Calculated properties

SrCu4As2 (R-3m)
functional: r²SCAN with spin–orbit coupling
remark: The undoped crystal's own electrons and holes change the coefficient by 10 μV/K or more up to 10²¹ per cm³ at 300 K, up to 10²¹ at 600 K and up to 10²¹ at 900 K, and the second set's often at heavier doping and lower temperature too. Those values, of which some even have their sign reversed, hang on the overlap, and on giving electrons and holes the same relaxation time. r2SCAN can close a real gap. HSE06 gives these bands no gap
intrinsic Seebeck coefficient at 300 K with DOS scattering: -19 μV/K
intrinsic Seebeck coefficient at 600 K with DOS scattering: -30 μV/K
intrinsic Seebeck coefficient at 900 K with DOS scattering: -35 μV/K

Ag3NbS4 (P-43m)
functional: r²SCAN with spin–orbit coupling
intrinsic Seebeck coefficient at 900 K with DOS scattering: 764 μV/K

3R-MoS2 (R3m)
functional: r²SCAN with spin–orbit coupling
remark: The undoped crystal's own electrons and holes change the coefficient by 10 μV/K or more up to 10¹⁸ per cm³ at 900 K, and the second set's often at heavier doping and lower temperature too. Those values hang on the gap, and on giving electrons and holes the same relaxation time. r2SCAN usually makes a gap too narrow. HSE06 gives these bands a gap of 1.41 eV
intrinsic Seebeck coefficient at 600 K with DOS scattering: 729 μV/K
intrinsic Seebeck coefficient at 900 K with DOS scattering: 509 μV/K

Ca3Rh8B6 (Fmmm)
functional: r²SCAN with spin–orbit coupling
remark: The undoped crystal's own electrons and holes change the coefficient by 10 μV/K or more up to 10²¹ per cm³ at 300 K, up to 10²¹ at 600 K and up to 10²¹ at 900 K, and the second set's often at heavier doping and lower temperature too. Those values, of which some even have their sign reversed, hang on the overlap, and on giving electrons and holes the same relaxation time. r2SCAN can close a real gap
intrinsic Seebeck coefficient at 300 K with DOS scattering: -11 μV/K
intrinsic Seebeck coefficient at 600 K with DOS scattering: -19 μV/K
intrinsic Seebeck coefficient at 900 K with DOS scattering: -21 μV/K

ordered Cd0.5Zn0.5Se (R3m)
functional: r²SCAN with spin–orbit coupling
intrinsic Seebeck coefficient at 600 K with DOS scattering: -938 μV/K
intrinsic Seebeck coefficient at 900 K with DOS scattering: -624 μV/K

La2GeI2 (R-3m)
functional: r²SCAN with spin–orbit coupling
remark: The undoped crystal's own electrons and holes change the coefficient by 10 μV/K or more up to 10¹⁹ per cm³ at 600 K and up to 10²⁰ at 900 K, and the second set's often at heavier doping and lower temperature too. Those values, of which some even have their sign reversed, hang on the gap, and on giving electrons and holes the same relaxation time. r2SCAN usually makes a gap too narrow. HSE06 gives these bands a gap of 0.60 eV
intrinsic Seebeck coefficient at 300 K with DOS scattering: -509 μV/K
intrinsic Seebeck coefficient at 600 K with DOS scattering: -455 μV/K
intrinsic Seebeck coefficient at 900 K with DOS scattering: -347 μV/K

TiCoAs (Pnma)
functional: r²SCAN with spin–orbit coupling
remark: The undoped crystal's own electrons and holes change the coefficient by 10 μV/K or more up to 10²¹ per cm³ at 300 K, up to 10²¹ at 600 K and up to 10²¹ at 900 K, and the second set's often at heavier doping and lower temperature too. Those values, of which some even have their sign reversed, hang on the overlap, and on giving electrons and holes the same relaxation time. r2SCAN can close a real gap. HSE06 gives these bands no gap
intrinsic Seebeck coefficient at 300 K with DOS scattering: -56 μV/K
intrinsic Seebeck coefficient at 600 K with DOS scattering: -50 μV/K
intrinsic Seebeck coefficient at 900 K with DOS scattering: -37 μV/K

Sr2Ca3P4 (P2_1/c)
functional: r²SCAN with spin–orbit coupling
remark: The undoped crystal's own electrons and holes change the coefficient by 10 μV/K or more up to 10¹⁹ per cm³ at 900 K, and the second set's often at heavier doping and lower temperature too. Those values hang on the gap, and on giving electrons and holes the same relaxation time. r2SCAN usually makes a gap too narrow. HSE06 gives these bands a gap of 1.53 eV
intrinsic Seebeck coefficient at 600 K with DOS scattering: 247 μV/K
intrinsic Seebeck coefficient at 900 K with DOS scattering: -77 μV/K

Ba5Sb3F (I4/mcm)
functional: r²SCAN with spin–orbit coupling
remark: The undoped crystal's own electrons and holes change the coefficient by 10 μV/K or more up to 10¹⁸ per cm³ at 900 K, and the second set's often at heavier doping and lower temperature too. Those values hang on the gap, and on giving electrons and holes the same relaxation time. r2SCAN usually makes a gap too narrow. HSE06 gives these bands a gap of 0.95 eV
intrinsic Seebeck coefficient at 900 K with DOS scattering: 41 μV/K

Ba2Ca2BiPO (I4mm)
functional: r²SCAN with spin–orbit coupling
remark: The undoped crystal's own electrons and holes change the coefficient by 10 μV/K or more up to 10¹⁸ per cm³ at 300 K, up to 10¹⁹ at 600 K and up to 10¹⁹ at 900 K, and the second set's often at heavier doping and lower temperature too. Those values hang on the gap, and on giving electrons and holes the same relaxation time. r2SCAN usually makes a gap too narrow. HSE06 gives these bands a gap of 0.37 eV
intrinsic Seebeck coefficient at 300 K with DOS scattering: -138 μV/K
intrinsic Seebeck coefficient at 600 K with DOS scattering: -82 μV/K
intrinsic Seebeck coefficient at 900 K with DOS scattering: -50 μV/K

arsenopyrite-type RuSbTe (P2_1/c)
functional: r²SCAN with spin–orbit coupling
remark: The undoped crystal's own electrons and holes change the coefficient by 10 μV/K or more up to 10¹⁸ per cm³ at 600 K and up to 10¹⁹ at 900 K, and the second set's often at heavier doping and lower temperature too. Those values hang on the gap, and on giving electrons and holes the same relaxation time. r2SCAN usually makes a gap too narrow. HSE06 gives these bands a gap of 1.05 eV
intrinsic Seebeck coefficient at 600 K with DOS scattering: 434 μV/K
intrinsic Seebeck coefficient at 900 K with DOS scattering: 273 μV/K

Cu3Ta7O19 (P63/m)
functional: r²SCAN with spin–orbit coupling
remark: The undoped crystal's own electrons and holes change the coefficient by 10 μV/K or more up to 10¹⁸ per cm³ at 900 K, and the second set's often at heavier doping and lower temperature too. Those values hang on the gap, and on giving electrons and holes the same relaxation time. r2SCAN usually makes a gap too narrow. In the DFT code and without spin-orbit coupling, HSE06 gives these bands a gap of 2.45 eV
intrinsic Seebeck coefficient at 900 K with DOS scattering: -751 μV/K

AgInTeSe (I2_12_12_1)
functional: HSE06 with spin–orbit coupling
intrinsic Seebeck coefficient at 600 K with DOS scattering: -676 μV/K
intrinsic Seebeck coefficient at 900 K with DOS scattering: -445 μV/K

K2PdCl4 (P4/mmm)
functional: r²SCAN with spin–orbit coupling
intrinsic Seebeck coefficient at 900 K with DOS scattering: -884 μV/K

BaLaAgTe2S (Cmcm)
functional: r²SCAN with spin–orbit coupling
intrinsic Seebeck coefficient at 600 K with DOS scattering: -583 μV/K
intrinsic Seebeck coefficient at 900 K with DOS scattering: -462 μV/K

ordered ZnTe0.5Se0.5 (I-42d)
functional: r²SCAN with spin–orbit coupling
intrinsic Seebeck coefficient at 900 K with DOS scattering: -907 μV/K

Y2CdGe2 (P4/mbm)
functional: r²SCAN with spin–orbit coupling
remark: The undoped crystal's own electrons and holes change the coefficient by 10 μV/K or more up to 10²¹ per cm³ at 300 K, up to 10²¹ at 600 K and up to 10²¹ at 900 K, and the second set's often at heavier doping and lower temperature too. Those values, of which some even have their sign reversed, hang on the overlap, and on giving electrons and holes the same relaxation time. r2SCAN can close a real gap. HSE06 gives these bands no gap
intrinsic Seebeck coefficient at 300 K with DOS scattering: -2 μV/K
intrinsic Seebeck coefficient at 600 K with DOS scattering: 0 μV/K
intrinsic Seebeck coefficient at 900 K with DOS scattering: 3 μV/K

ThRh2B2C (I4/mmm)
functional: r²SCAN with spin–orbit coupling
remark: The undoped crystal's own electrons and holes change the coefficient by 10 μV/K or more up to 10²¹ per cm³ at 300 K, up to 10²¹ at 600 K and up to 10²¹ at 900 K, and the second set's often at heavier doping and lower temperature too. Those values, of which some even have their sign reversed, hang on the overlap, and on giving electrons and holes the same relaxation time. r2SCAN can close a real gap
intrinsic Seebeck coefficient at 300 K with DOS scattering: 3 μV/K
intrinsic Seebeck coefficient at 600 K with DOS scattering: 3 μV/K
intrinsic Seebeck coefficient at 900 K with DOS scattering: 3 μV/K

ordered Mg0.5Cd0.5SiAs2 (I-4)
functional: r²SCAN with spin–orbit coupling
intrinsic Seebeck coefficient at 900 K with DOS scattering: -642 μV/K

AgInGeSe4 (I-4)
functional: r²SCAN with spin–orbit coupling
intrinsic Seebeck coefficient at 900 K with DOS scattering: -753 μV/K

Sr3BN3 (P4/mmm)
functional: r²SCAN with spin–orbit coupling
remark: The undoped crystal's own electrons and holes change the coefficient by 10 μV/K or more up to 10¹⁸ per cm³ at 900 K, and the second set's often at heavier doping and lower temperature too. Those values hang on the gap, and on giving electrons and holes the same relaxation time. r2SCAN usually makes a gap too narrow. HSE06 gives these bands a gap of 1.30 eV
intrinsic Seebeck coefficient at 600 K with DOS scattering: -708 μV/K
intrinsic Seebeck coefficient at 900 K with DOS scattering: -481 μV/K

Cu2SiSe3 (Cc)
functional: r²SCAN with spin–orbit coupling
remark: The undoped crystal's own electrons and holes change the coefficient by 10 μV/K or more up to 10¹⁸ per cm³ at 600 K and up to 10¹⁹ at 900 K, and the second set's often at heavier doping and lower temperature too. Those values, of which some even have their sign reversed, hang on the gap, and on giving electrons and holes the same relaxation time. r2SCAN usually makes a gap too narrow. HSE06 gives these bands a gap of 1.37 eV
intrinsic Seebeck coefficient at 600 K with DOS scattering: -534 μV/K
intrinsic Seebeck coefficient at 900 K with DOS scattering: -344 μV/K

CsAu3S2 (P-3m1)
functional: r²SCAN with spin–orbit coupling
intrinsic Seebeck coefficient at 900 K with DOS scattering: -503 μV/K

SrAlGeF (P4/nmm)
functional: HSE06 with spin–orbit coupling
intrinsic Seebeck coefficient at 300 K with DOS scattering: -94 μV/K
intrinsic Seebeck coefficient at 600 K with DOS scattering: -67 μV/K
intrinsic Seebeck coefficient at 900 K with DOS scattering: -48 μV/K

BiAsTeSe2 (R3m)
functional: HSE06 with spin–orbit coupling
intrinsic Seebeck coefficient at 300 K with DOS scattering: -366 μV/K
intrinsic Seebeck coefficient at 600 K with DOS scattering: -221 μV/K
intrinsic Seebeck coefficient at 900 K with DOS scattering: -154 μV/K

CuZn2AlSe4 (I-42m)
functional: r²SCAN with spin–orbit coupling
intrinsic Seebeck coefficient at 900 K with DOS scattering: -779 μV/K

AgAuTe (C2/m)
functional: HSE06 with spin–orbit coupling
intrinsic Seebeck coefficient at 300 K with DOS scattering: -7 μV/K
intrinsic Seebeck coefficient at 600 K with DOS scattering: -18 μV/K
intrinsic Seebeck coefficient at 900 K with DOS scattering: -31 μV/K

Sb2O5 (C2/c)
functional: r²SCAN with spin–orbit coupling
remark: The undoped crystal's own electrons and holes change the coefficient by 10 μV/K or more up to 10¹⁸ per cm³ at 900 K, and the second set's often at heavier doping and lower temperature too. Those values hang on the gap, and on giving electrons and holes the same relaxation time. r2SCAN usually makes a gap too narrow. HSE06 gives these bands a gap of 2.34 eV
intrinsic Seebeck coefficient at 900 K with DOS scattering: -685 μV/K

Bi3SbS6 (P21/m)
functional: r²SCAN with spin–orbit coupling
remark: The undoped crystal's own electrons and holes change the coefficient by 10 μV/K or more up to 10¹⁹ per cm³ at 900 K, and the second set's often at heavier doping and lower temperature too. Those values, of which some even have their sign reversed, hang on the gap, and on giving electrons and holes the same relaxation time. r2SCAN usually makes a gap too narrow. HSE06 gives these bands a gap of 1.19 eV
intrinsic Seebeck coefficient at 600 K with DOS scattering: -736 μV/K
intrinsic Seebeck coefficient at 900 K with DOS scattering: -495 μV/K

Ca4Ni3C5 (C2/m)
functional: r²SCAN with spin–orbit coupling
remark: The undoped crystal's own electrons and holes change the coefficient by 10 μV/K or more up to 10²¹ per cm³ at 300 K, up to 10²¹ at 600 K and up to 10²¹ at 900 K, and the second set's often at heavier doping and lower temperature too. Those values, of which some even have their sign reversed, hang on the overlap, and on giving electrons and holes the same relaxation time. r2SCAN can close a real gap. HSE06 gives these bands no gap
intrinsic Seebeck coefficient at 300 K with DOS scattering: -16 μV/K
intrinsic Seebeck coefficient at 600 K with DOS scattering: -18 μV/K
intrinsic Seebeck coefficient at 900 K with DOS scattering: -15 μV/K

Mg2NiH4 (C2/c)
functional: r²SCAN with spin–orbit coupling
intrinsic Seebeck coefficient at 900 K with DOS scattering: -897 μV/K

TbCu4In (F-43m)
functional: hybrid DFT (HSE06)
intrinsic Seebeck coefficient at 300 K with DOS scattering: -96 μV/K
intrinsic Seebeck coefficient at 600 K with DOS scattering: -74 μV/K
intrinsic Seebeck coefficient at 900 K with DOS scattering: -61 μV/K